First-principles data

crystal, space group, functional, result
Na2GeBr4, Pbam, r2SCAN+rVV10, conventional cell volume (Z = 2) 385.0 Å³; volume per atom 27.50 Å³
RhIrAl₂, "P4/mmm, no. 123", PBE, conventional cell volume (4 atoms) 54.45 Å³
Sr2PbZrO6, Fm-3m, SevenNet-0+D3(BJ) (machine-learned potential), conventional cell volume 598.9 Å³; number of atoms in the cell 40
cupric fluoride, "P4₂/mnm, no. 136", PBEsol, conventional cell volume (Z = 2) 67.19 Å³; volume per atom 11.20 Å³